r²SCAN gives TbNi2B2C in I4/mmm a wavelength (dip in reflectance) of 510 nm and a reflectance (dip in reflectance) of 48 %.
r²SCAN predicts that CaLaCu2 in Fm-3m, cubic has a wavelength (dip in reflectance) of 610 nm and a reflectance (dip in reflectance) of 34 %.